Simulation summary

We ran r2SCAN meta-GGA on NaNiSbO4 (P2/c) and found that its first-step mass gain due to Al uptake is 7.4 %.